Computed values

C16 NiZr2 (I4/mcm)
functional: r2SCAN
a: 6.473 Å
unit-cell edge length c: 5.236 Å
mass density: 7.300 g cm⁻³
average nearest-neighbor distance: 2.708 Å
mean interatomic distance between nickel and its 10 nearest neighbouring atoms: 2.725 Å
measured: a = 6.49, c = 5.27 Å (CuAl2 type), density 7.234 g/cm³ (single crystal, 293 K)

La3AlS6 (Cmc21)
functional: r2SCAN+rVV10 and r2SCAN
maximum thickness-shear electromechanical coupling coefficient k²: 0.2 %
largest effective transverse piezoelectric coefficient of a clamped film: 0.14 C/m2
maximum thin-film energy harvesting figure of merit: 0.18 GPa

BiInS3 (Pnma)
functional: r2SCAN+rVV10
dω/dP of the highest-frequency phonon: 8.2 cm-1/GPa
Grüneisen parameter γ_i of the highest-wavenumber mode: 1.09
smallest Gruneisen parameter of phonon modes at 50 cm-1 and above: -0.96
modulus of volume elasticity: 43 GPa

trigonal IrPtCoO₆ (No. 163)
functional: r2SCAN+U
remark: may be too low, without LO-TO splitting
maximum phonon frequency: 658 cm-1